Simulation summary

Task: estimate the r2SCAN result for SrIrPtGe2 (P4/nmm).
Answer: elastic constant (C11) 195 GPa, elastic constant (C12) 88.5 GPa, elastic constant (C13) 93.0 GPa, elastic constant (C33) 164 GPa, elastic constant (C44) 60.0 GPa and elastic constant (C66) 58.4 GPa